Calculations on HK (Fm-3m, #225) with r²SCAN yield a K 3p electron count per atom (filled states) of 6.0, an occupied K 3p band centre relative to the VBM of -12.86 eV, a H 1s electron count per atom (filled states) of 1.6 and an occupied H 1s band centre relative to the VBM of -0.31 eV.
With r²SCAN, we obtain for CaLaPt2Ga2 (P-3m1) a Ga 4s electron count per atom (filled states) of 1.4, an occupied Ga 4s band centre relative to EF of -6.54 eV, a Ga 4p electron count per atom (filled states) of 2.3 and an occupied Ga 4p band centre relative to EF of -2.64 eV.
With r²SCAN, we obtain for Ba2Bi6O27SrTa6 (Immm, #71) a Ba 5p electron count per atom (filled states) of 5.9, an occupied Ba 5p band centre relative to the VBM of -10.06 eV, a Bi 6s electron count per atom (filled states) of 1.8, an occupied Bi 6s band centre relative to the VBM of -8.78 eV, a Bi 6p electron count per atom (filled states) of 1.3 and an occupied Bi 6p band centre relative to the VBM of -3.69 eV.
Calculations on CaZn5 (P6/mmm, #191) with r²SCAN yield a Zn 3d electron count per atom (filled states) of 10 and an occupied Zn 3d band centre relative to EF of -7.66 eV.
Calculations on TiVWMn (F-43m) with r²SCAN yield a Mn 3d electron count per atom (filled states) of 5.9 and an occupied Mn 3d band centre relative to EF of -1.81 eV.
Calculations on Al2Hf6N (Fm-3m, #225) with r²SCAN yield a Hf 5d electron count per atom (filled states) of 3.0, an occupied Hf 5d band centre relative to EF of -1.84 eV, an Al 3p electron count per atom (filled states) of 2.4, an occupied Al 3p band centre relative to EF of -2.43 eV, a N 2p electron count per atom (filled states) of 4.1 and an occupied N 2p band centre relative to EF of -5.11 eV.
Calculations on CrNbTa4 (P4/mmm, #123) with r²SCAN yield a Ta 5d electron count per atom (filled states) of 4.0, an occupied Ta 5d band centre relative to EF of -1.86 eV, a Nb 4d electron count per atom (filled states) of 4.4, an occupied Nb 4d band centre relative to EF of -1.74 eV, a Cr 3d electron count per atom (filled states) of 5.2 and an occupied Cr 3d band centre relative to EF of -1.45 eV.
With r²SCAN, we obtain for O12P3Sn2Tl (R-3c, #167) a Tl 6s electron count per atom (filled states) of 2.0, an occupied Tl 6s band centre relative to the VBM of -1.65 eV, a Tl 6p electron count per atom (filled states) of 0.4, an occupied Tl 6p band centre relative to the VBM of -2.82 eV, a Sn 5s electron count per atom (filled states) of 0.6 and an occupied Sn 5s band centre relative to the VBM of -8.64 eV.
Calculations on GaIr4Si3Sr2 (P-4m2, #115) with r²SCAN yield a Si 3p electron count per atom (filled states) of 2.9 and an occupied Si 3p band centre relative to EF of -4.15 eV.
Calculations on SbTiV (I4/mmm, #139) with r²SCAN yield a Ti 3d electron count per atom (filled states) of 3.0, an occupied Ti 3d band centre relative to EF of -1.71 eV, a V 3d electron count per atom (filled states) of 4.0, an occupied V 3d band centre relative to EF of -1.54 eV, a Sb 5s electron count per atom (filled states) of 1.5 and an occupied Sb 5s band centre relative to EF of -10.54 eV.
With r²SCAN+rVV10, we obtain for K2Pd2NpSe4 (C2/m) a K 3p electron count per atom (filled states) of 6.0, an occupied K 3p band centre relative to EF of -14.18 eV, a Pd 4d electron count per atom (filled states) of 9.2, an occupied Pd 4d band centre relative to EF of -2.56 eV, a Np 6d electron count per atom (filled states) of 2.4 and a Np 5f electron count per atom (filled states) of 4.0.
Calculations on C10H10N2NiS8 (P2_1/c, #14) with r²SCAN+rVV10 yield a C 2p electron count per atom (filled states) of 2.6, an occupied C 2p band centre relative to the VBM of -5.96 eV, a S 3p electron count per atom (filled states) of 4.1 and an occupied S 3p band centre relative to the VBM of -3.61 eV.
Calculations on Na2O4RbV (I-42m, #121) with r²SCAN yield a Rb 4p electron count per atom (filled states) of 6.0, an occupied Rb 4p band centre relative to the VBM of -8.70 eV, a V 3d electron count per atom (filled states) of 3.0, an occupied V 3d band centre relative to the VBM of -2.42 eV, an O 2p electron count per atom (filled states) of 5.0 and an occupied O 2p band centre relative to the VBM of -1.34 eV.
Calculations on Ca2Ni2Ge2N (C2/m) with r²SCAN yield a N 2p electron count per atom (filled states) of 4.5 and an occupied N 2p band centre relative to EF of -4.08 eV.
With r²SCAN+rVV10, we obtain for Na3Np2PaSe6 (C2/m, #12) a Pa 6d electron count per atom (filled states) of 2.4, a Pa 5f electron count per atom (filled states) of 1.9, an occupied Pa 5f band centre relative to EF of -1.25 eV, a Np 6d electron count per atom (filled states) of 2.0, a Np 5f electron count per atom (filled states) of 4.2 and an occupied Np 5f band centre relative to EF of -1.46 eV.
Calculations on AgLa6Rh3 (P2_1/m, #11) with r²SCAN yield an Ag 4d electron count per atom (filled states) of 9.7 and an occupied Ag 4d band centre relative to EF of -5.17 eV.